First-principles data

Compound & Theory & Interfacial energy σ [J/m2] \\
\hline
film of NbRh on GaSb(001) & r2SCAN meta-GGA & 0.45 \\
ZrSi2 on Ga2AsSb(110) & r2SCAN meta-GGA & 0.69 \\
film of YCu$_2$ on N-terminated diamond(001) & r2SCAN meta-GGA & 1.59 \\
film of PdSn$_4$ on InAlP$_2$(001) & r2SCAN meta-GGA & 0.62 \\